Q: What does r2SCAN+rVV10 and r2SCAN give for orthorhombic Ag2CdSnSe2S2 (space group Fmm2) (remark: signs depend on the cell's orientation)?
A: The d15 coefficient is -15.9 pC/N, the d24 coefficient is 19.0 pC/N, the d31 coefficient is -5.9 pC/N, the d32 coefficient is 7.0 pC/N and the d33 coefficient is -1.3 pC/N.

Task: estimate the PBEsol+U result for tetragonal MnSnRuO6 (space group P42nm) (remark: signs depend on the cell's orientation).
Answer: d15 coefficient -1.6 pC/N, d31 coefficient -0.2 pC/N and d33 coefficient -0.2 pC/N

Q: What does r2SCAN+rVV10 and r2SCAN give for tetragonal Ba2Ca2BiPO (space group I4mm) (remark: signs depend on the cell's orientation)?
A: The d15 coefficient is 1.1 pC/N, the d31 coefficient is -3.6 pC/N and the d33 coefficient is 7.6 pC/N.

Q: What does r²SCAN give for ZnGe(SO4)3 (space group R3c) (remark: signs depend on the cell's orientation)?
A: The d15 coefficient is -3.7 pC/N, the d22 coefficient is 2.5 pC/N, the d31 coefficient is -0.3 pC/N and the d33 coefficient is 0.5 pC/N.

Task: estimate the r²SCAN result for SrAl2O4 (space group P21) (remark: signs depend on the cell's orientation).
Answer: d14 coefficient 2.7 pC/N, d16 coefficient 1.0 pC/N, d21 coefficient -3.8 pC/N, d22 coefficient 8.5 pC/N, d23 coefficient 0.0 pC/N and d25 coefficient 3.2 pC/N

Q: What does r²SCAN give for orthorhombic BaMgTe2O7 (space group Ama2) (remark: signs depend on the cell's orientation)?
A: The d15 coefficient is 3.3 pC/N, the d24 coefficient is -4.3 pC/N, the d31 coefficient is -1.9 pC/N, the d32 coefficient is -0.8 pC/N and the d33 coefficient is 4.1 pC/N.

Q: What does r²SCAN give for hexagonal LiBeSb (space group P63mc) (remark: signs depend on the cell's orientation)?
A: The d15 coefficient is 0.3 pC/N, the d31 coefficient is -2.6 pC/N and the d33 coefficient is 6.7 pC/N.

Q: What does r²SCAN give for monoclinic CaLaAl3O7 (space group P21) (remark: signs depend on the cell's orientation)?
A: The d14 coefficient is -0.2 pC/N, the d16 coefficient is 3.4 pC/N, the d21 coefficient is 0.9 pC/N, the d22 coefficient is 2.1 pC/N, the d23 coefficient is -2.3 pC/N and the d25 coefficient is -8.1 pC/N.

Task: estimate the r²SCAN result for rhombohedral ZnSe (space group R3m) (remark: signs depend on the cell's orientation).
Answer: d15 coefficient -1.4 pC/N, d22 coefficient 0.0 pC/N, d31 coefficient -0.4 pC/N and d33 coefficient 0.3 pC/N

Q: What does r2SCAN+rVV10 and r2SCAN give for rhombohedral Ag3TaSe3S (space group R3m) (remark: signs depend on the cell's orientation)?
A: The d15 coefficient is 4.8 pC/N, the d22 coefficient is 3.5 pC/N, the d31 coefficient is 2.6 pC/N and the d33 coefficient is -5.0 pC/N.

Q: What does r2SCAN+rVV10 and r2SCAN give for monoclinic AgCdAlTe3 (space group Cm) (remark: signs depend on the cell's orientation)?
A: The d31 coefficient is -0.7 pC/N, the d32 coefficient is 1.5 pC/N, the d33 coefficient is -0.7 pC/N and the d35 coefficient is -3.5 pC/N.

Task: estimate the r2SCAN+rVV10 and r2SCAN result for tetragonal Ga2SnTe (space group I-42d) (remark: signs depend on the cell's orientation).
Answer: d14 coefficient 10.9 pC/N and d36 coefficient 10.4 pC/N

Q: What does r2SCAN+U and HSE06 give for triclinic YBi2MnO6 (space group P1) (remark: signs depend on the cell's orientation)?
A: The d31 coefficient is -1.3 pC/N, the d32 coefficient is -4.7 pC/N, the d33 coefficient is 16.7 pC/N, the d34 coefficient is 6.2 pC/N, the d35 coefficient is -11.6 pC/N and the d36 coefficient is -1.6 pC/N.

Task: estimate the r2SCAN+U and HSE06 result for monoclinic HfV3O9 (space group Cc) (remark: signs depend on the cell's orientation).
Answer: d31 coefficient -1.8 pC/N, d32 coefficient -2.3 pC/N, d33 coefficient 1.6 pC/N and d35 coefficient 0.0 pC/N

Q: What does r²SCAN give for trigonal BaGeTeO6 (space group P312) (remark: signs depend on the cell's orientation)?
A: The d14 coefficient is -2.6 pC/N and the d22 coefficient is -1.0 pC/N.

Task: estimate the r2SCAN+rVV10 and r2SCAN result for orthorhombic SrCaMgBi2 (space group Cmc21) (remark: signs depend on the cell's orientation).
Answer: d15 coefficient 2.9 pC/N, d24 coefficient 10.5 pC/N, d31 coefficient -3.2 pC/N, d32 coefficient 11.1 pC/N and d33 coefficient -9.3 pC/N

Q: What does r2SCAN+rVV10 and r2SCAN give for triclinic InPSeS3 (space group P1) (remark: signs depend on the cell's orientation)?
A: The d21 coefficient is 0.9 pC/N, the d22 coefficient is 1.4 pC/N, the d23 coefficient is -0.3 pC/N, the d24 coefficient is 3.8 pC/N, the d25 coefficient is -1.2 pC/N and the d26 coefficient is 1.0 pC/N.

Q: What does r²SCAN give for rhombohedral Zn2Sc2O5 (space group R3m) (remark: signs depend on the cell's orientation)?
A: The d15 coefficient is -0.5 pC/N, the d22 coefficient is 0.3 pC/N, the d31 coefficient is -0.4 pC/N and the d33 coefficient is 0.9 pC/N.

Q: What does r²SCAN give for triclinic Lu3Y5O12 (space group P1) (remark: signs depend on the cell's orientation)?
A: The d21 coefficient is 0.1 pC/N, the d22 coefficient is 0.2 pC/N, the d23 coefficient is -0.1 pC/N, the d24 coefficient is -0.1 pC/N, the d25 coefficient is -0.1 pC/N and the d26 coefficient is -0.3 pC/N.

Task: estimate the r²SCAN result for rhombohedral Nb2Ru3Si2 (space group R3m) (remark: signs depend on the cell's orientation).
Answer: d15 coefficient -5.0 pC/N, d22 coefficient 0.3 pC/N, d31 coefficient -1.2 pC/N and d33 coefficient 3.2 pC/N

Q: What does r2SCAN+rVV10 and r2SCAN give for TeSe2 (space group P1) (remark: signs depend on the cell's orientation)?
A: The d21 coefficient is 5.3 pC/N, the d22 coefficient is 1.5 pC/N, the d23 coefficient is -8.2 pC/N, the d24 coefficient is 0.1 pC/N, the d25 coefficient is 6.5 pC/N and the d26 coefficient is 4.7 pC/N.

Task: estimate the r2SCAN+rVV10 and r2SCAN result for orthorhombic Ag2SnSe2S (space group Cmc21) (remark: signs depend on the cell's orientation).
Answer: d15 coefficient -15.9 pC/N, d24 coefficient -10.9 pC/N, d31 coefficient -6.6 pC/N, d32 coefficient -4.1 pC/N and d33 coefficient 7.0 pC/N

Task: estimate the r2SCAN+rVV10 and r2SCAN result for monoclinic BiGaTe (space group Cm) (remark: signs depend on the cell's orientation).
Answer: d31 coefficient 0.1 pC/N, d32 coefficient 1.0 pC/N, d33 coefficient 4.4 pC/N and d35 coefficient 14.5 pC/N

Task: estimate the r2SCAN+U and HSE06 result for triclinic CrTiO3 (space group P1) (remark: signs depend on the cell's orientation).
Answer: d21 coefficient -1.2 pC/N, d22 coefficient -1.1 pC/N, d23 coefficient 1.6 pC/N, d24 coefficient 1.4 pC/N, d25 coefficient -4.6 pC/N and d26 coefficient -0.9 pC/N

Task: estimate the r2SCAN+U and HSE06 result for monoclinic GaAlCrF6 (space group C2) (remark: signs depend on the cell's orientation).
Answer: d34 coefficient -4.1 pC/N and d36 coefficient 22.5 pC/N

Task: estimate the r²SCAN result for monoclinic Ag2HgSiSe2S2 (space group C2) (remark: signs depend on the cell's orientation).
Answer: d14 coefficient -11.0 pC/N, d16 coefficient 12.8 pC/N, d21 coefficient 1.7 pC/N, d22 coefficient -2.8 pC/N, d23 coefficient -3.3 pC/N and d25 coefficient -27.4 pC/N

Q: What does r²SCAN give for rhombohedral AgScSeS (space group R3m) (remark: signs depend on the cell's orientation)?
A: The d15 coefficient is 29.0 pC/N, the d22 coefficient is -6.8 pC/N, the d31 coefficient is 2.2 pC/N and the d33 coefficient is -4.1 pC/N.

Task: estimate the r²SCAN result for tetragonal Cu2BeSiSe4 (space group I-42m) (remark: signs depend on the cell's orientation).
Answer: d14 coefficient -3.3 pC/N and d36 coefficient -0.8 pC/N

Task: estimate the r2SCAN+rVV10 and r2SCAN result for hexagonal ordered W0.5Mo0.5Se2 (space group P-6m2) (remark: signs depend on the cell's orientation).
Answer: d22 coefficient 0.6 pC/N

Q: What does r2SCAN+rVV10 and r2SCAN give for orthorhombic ordered Mg0.75Hg0.25Se (space group Pmn21) (remark: signs depend on the cell's orientation)?
A: The d15 coefficient is -14.3 pC/N, the d24 coefficient is -13.9 pC/N, the d31 coefficient is -4.5 pC/N, the d32 coefficient is -4.6 pC/N and the d33 coefficient is 8.6 pC/N.

Task: estimate the r2SCAN+U and HSE06 result for rhombohedral FeV3(PO4)6 (space group R3) (remark: signs depend on the cell's orientation).
Answer: d11 coefficient -0.7 pC/N, d14 coefficient 6.1 pC/N, d15 coefficient 6.2 pC/N, d22 coefficient 1.5 pC/N, d31 coefficient 2.8 pC/N and d33 coefficient -2.6 pC/N

Task: estimate the r2SCAN+rVV10 and r2SCAN result for tetragonal AgGaSnSe4 (space group I-4) (remark: signs depend on the cell's orientation).
Answer: d14 coefficient 7.1 pC/N, d15 coefficient 0.6 pC/N, d31 coefficient 3.7 pC/N and d36 coefficient 10.8 pC/N